DFT results

When Cr2ZnTe4 (space group Fd-3m) is calculated with r2SCAN, the total magnetic moment is 6.00 μB/formula unit. We ran r2SCAN+U on AgTiS2O8 (space group C2/m) and found that its total magnetic moment is 0.00 μB/formula unit. We ran PBE+U on PdNi3F8 (space group R-3) (remark: another spin order may be lower) and found that its total magnetic moment is 4.00 μB/formula unit. When Cr2VNb4N7 (space group C2/m) is calculated with r2SCAN (remark: another spin order may be lower), the total magnetic moment is 6.45 μB/formula unit. When distorted rutile MoO2 is calculated with r2SCAN, the total magnetic moment is 0.00 μB/formula unit. When SnCe (space group I41/amd) is calculated with HSE03 (remark: doubtful: the run may have ended in a false, metastable or unconverged electronic or spin state; another spin order may be lower), the total magnetic moment is 1.12 μB/formula unit. We ran HSE06 on Zn2SiO4 (space group I-42m) and found that its total magnetic moment is 0.00 μB/formula unit. We ran PBE+U on AgV2Sr4O9 (space group Fmm2) (remark: another spin order may be lower) and found that its total magnetic moment is 1.10 μB/formula unit. We ran HSE06 on Tb2LaK3S6 (space group C2/m) (remark: another spin order may be lower) and found that its total magnetic moment is 12.0 μB/formula unit. We ran revPBE on L12 Pt3Fe (remark: in its own antiferromagnetic order) and found that its total magnetic moment is 0.00 μB/formula unit. When Li2Ni3Zn4 (space group P-3m1) is calculated with r2SCAN, the total magnetic moment is 0.00 μB/formula unit. When AuV4O10 (space group C2/m) is calculated with r2SCAN (remark: another spin order may be lower), the total magnetic moment is 1.01 μB/formula unit. We ran PBEsol on V3HfO8 (space group C222) (remark: another spin order may be lower) and found that its total magnetic moment is 2.98 μB/formula unit. We ran LDA on PVO4 (space group I41/amd) (remark: another spin order may be lower) and found that its total magnetic moment is 2.00 μB/formula unit. When Tl5UTe4 (space group C2/m) is calculated with r2SCAN+rVV10, the total magnetic moment is 0.00 μB/formula unit. We ran r2SCAN on RhMg7 (space group Im-3m) and found that its total magnetic moment is 0.00 μB/formula unit.